Computed values

Q: What does DFT (r2SCAN) give for Ga2Ru4FeMn (space group P4/mmm, no. 123)?
A: The Vzz(Ru) is -0.33 ×10²¹ V/m², the asymmetry parameter η of the Ru EFG tensor is 0.68, the Ru NQCC (absolute value) is 3.68 MHz and the highest NQR transition frequency for Ru is 1.03 MHz.

Q: What does DFT (PBEsol) give for KLaSn2O6 (space group C2/m) (on the lattice of KLaTi2O6)?
A: The lowest zone-centre optic mode frequency (negative when imaginary) is -106.4 cm^-1, the average high-frequency dielectric constant is 3.482 and the isotropically averaged refractive index n(λ → ∞) is 1.866.

Q: What does DFT (r2SCAN) give for SnPtNd (space group P-62m, no. 189)?
A: The R(450 nm) is 47 %, the R(550 nm) is 51 %, the R(633 nm) is 52 % and the R(650 nm) is 52 %.

Task: estimate the r2SCAN+rVV10 with HSE06 band edges result for a Sb-for-Ge substitution (Sb(Ge)) in InCuGeSe4 (space group I-4, no. 82).
Answer: number of unpaired electrons per defect of charge +1 0.00, number of unpaired electrons per defect of charge 0 1 and number of unpaired electrons per defect of charge -1 0.00

Task: estimate the HSE06 + spin-orbit coupling result for InAs/In0.25Al0.75As0.5625Sb0.4375 on In0.75Al0.25As(001).
Answer: band offset VBM(InAs) − VBM(In0.25Al0.75As0.5625Sb0.4375) 0.0397 eV and theoretical Eg(InAs) 0.316 eV

Task: estimate the DSH result for neutral H at an interstitial site (H(i)) in AsOF (space group P21, no. 4) (simulation box of 36 atoms).
Answer: theoretical ε(lowest unoccupied) − ε(highest occupied) 4.278 eV, total magnetic moment per cell 1 μ_B and largest atomic spin magnetic moment 0.232 μ_B

Task: estimate the DFT (PBEsol) result for CuZrMg2 (space group I4/mmm, no. 139).
Answer: formation enthalpy -0.1 eV atom⁻¹

Task: estimate the DFT (r2SCAN) result for HfTe4 (space group P4/mcc).
Answer: room-temperature resistivity 79 uOhm cm

Q: What does the study of doping limits (r2SCAN+rVV10, against HSE06's band edges) give for Cd2TeI2 (space group I-4m2, no. 119)?
A: The p-type pinning level E_pin − E_VBM is 0.54 eV, the n-type Fermi-level limit below EC is 0.06 eV and the lower of the two doping limits, each measured into the gap from its band edge is 0.06 eV.

Task: estimate the DFT (r2SCAN) result for MnPd4Au4 (space group I4/mmm) (remark: metallic, and in good metals electrons carry most of the heat).
Answer: Pugh ratio (K/G) 3.58, longitudinal speed of sound 3.90 km s⁻¹, transverse acoustic velocity 1.76 km s⁻¹, Debye velocity 1.99 km s⁻¹, TD 235 K and lower limit of lattice thermal conductivity 0.65 W/mK

Task: estimate the r2SCAN+rVV10 result for MoO2(TeO3) (space group P21/c).
Answer: C46 3.8 GPa

Q: What does HSE06 + spin-orbit coupling give for α-lead(IV) oxide (space group Pbcn, no. 60)?
A: The largest eigenvalue of the hole effective mass tensor is 20 m0, the density-of-states mass md* for holes is 2.1 m0 and the effective density of states for holes at T = 300 K is 7.7e+19 cm^-3.

Task: estimate the DFT (r2SCAN) result for RhInSr3O6 (space group R-3c, no. 167).
Answer: formation enthalpy -2.4 eV atom⁻¹

Q: What does hybrid DFT (HSE06) give for the (101) surface of LaY(AsO4)2 (space group I-4) (ending in La over O, from the bulk band edges)?
A: The surface ionisation energy is 6.2 eV.

Q: What does DFT (PBEsol) give for Tl4CdP4Se (space group R3m, no. 160)?
A: The formation enthalpy is 0.1 eV atom⁻¹.

Task: estimate the r2SCAN+rVV10 result for FrCe2CuSe4 (space group Cmcm).
Answer: Se 4p-band center vs. VBM (occupied states) -2.96 eV

Task: estimate the HSE06+D3 result for C14H8N2Se3 (space group Pca21).
Answer: first-shell N bond distance (max.) 1.323 Å

Task: estimate the DFT (r2SCAN) result for Co8Si (space group I4/mmm, no. 139).
Answer: spectral width of the hyperbolic regime 0.00 eV and interband ε2 averaged over 800–2500 nm 50

Task: estimate the r2SCAN+rVV10 result for UHSeI (space group R3m, no. 160).
Answer: theoretical Eg^dir 0.15 eV and theoretical E_gap with SO coupling 0.12 eV

Q: What does DFT (r2SCAN) give for Pd3Zr2Si (space group R-3m, no. 166)?
A: The mean atomic volume is 17 Å³ per atom.

Q: What does r2SCAN+rVV10 give for Zr2At3Cl3 (space group Amm2, no. 38)?
A: The Zr 4d PDOS per atom integrated over occupied states is 2.7, the Zr 4d-band center vs. VBM (occupied states) is -3.74 eV, the At 6p PDOS per atom integrated over occupied states is 5.1, the At 6p-band center vs. VBM (occupied states) is -3.57 eV, the Cl 3p PDOS per atom integrated over occupied states is 5.4 and the Cl 3p-band center vs. VBM (occupied states) is -5.44 eV.

Task: estimate the hybrid DFT (HSE06) result for NaFeIn2F6 (space group Fm-3m).
Answer: maximum absolute local magnetic moment on Fe (atomic-sphere integration) 4.12 μ_B

Q: What does r2SCANh give for Pt2Fe6LaNaSb24 (space group R-3, no. 148)?
A: The formation enthalpy is -0.1 eV atom⁻¹.

Task: estimate the r2SCAN+rVV10 with HSE06 band edges result for a NiSi2(110) (Fm-3m) contact on LiRhO2(0001) (R-3m) (remark: this method failed a lab check: a barrier's change between two metals on one substrate).
Answer: n-type Schottky barrier 2.27 eV and p-type Schottky barrier 1.12 eV

Q: What does DFT (r2SCAN) give for Zn2Au4ScSr (space group R-3m, no. 166)?
A: The shortest Au–Zn distance is 2.69 Å, the shortest Sc–Au distance is 2.73 Å and the shortest Sr–Au distance is 3.21 Å.

Q: What does DFT (r2SCAN) give for LaGdCu2O2S2 (space group P4mm)?
A: The formation enthalpy is -2.2 eV atom⁻¹.

Q: What does DFT (r2SCAN) give for Al3CoY8 (space group P63mc, no. 186)?
A: The Pugh ratio (K/G) is 1.63, the longitudinal speed of sound is 4.69 km s⁻¹, the transverse acoustic velocity is 2.73 km s⁻¹, the Debye velocity is 3.02 km s⁻¹, the TD is 304 K and the lower limit of lattice thermal conductivity is 0.64 W/mK.

Task: estimate the r2SCAN + spin-orbit coupling result for electrons in HgCdSe2 (space group P3m1) (remark: The undoped crystal's own electrons and holes change the coefficient by 10 μV/K or more up to 10¹⁸ per cm³ at 600 K and up to 10¹⁹ at 900 K, and the second set's often at heavier doping and lower temperature too. Those values hang on the gap, and on giving electrons and holes the same relaxation time. r2SCAN usually makes a gap too narrow. HSE06 gives these bands a gap of 0.47 eV).
Answer: maximum PF/τ at 300 K 0.50 ×10¹⁰ W/(m K² s), maximum PF/τ at 600 K 1.8 ×10¹⁰ W/(m K² s) and maximum PF/τ at 900 K 3.8 ×10¹⁰ W/(m K² s)

Q: What does DFT (r2SCAN) give for antimony-121 Mössbauer spectra of Co2ZrHfSb2 (space group Pm, no. 6)?
A: The site-averaged isomer shift δIS (rel. to InSb) is 2.97 mm/s.

Task: estimate the DFT (r2SCAN) result for NbGe (space group P212121, no. 19).
Answer: absorptive part of the interband relative permittivity at 3 eV 16 and absorptive part of the interband relative permittivity at 5 eV 14

Task: estimate the DFT (r2SCAN) result for W2CaSrO8 (space group I-4m2, no. 119).
Answer: in-plane (ab) hole effective mass 5.2 m0 and effective hole mass along the crystallographic c axis 9.3 m0

Q: What does r2SCAN+rVV10 give for amorphous 69.1SiO2–23.5Al2O3–7.4CaO (mol%) (remark: a learned potential made the glass)?
A: The amorphous limit of thermal conductivity (Cahill–Pohl) at 300 K is 1.1 W/mK, the high-temperature amorphous limit of thermal conductivity (Cahill–Pohl) is 1.3 W/mK, the longitudinal acoustic velocity is 6.13 km s⁻¹ and the shear-wave velocity VS is 3.59 km s⁻¹.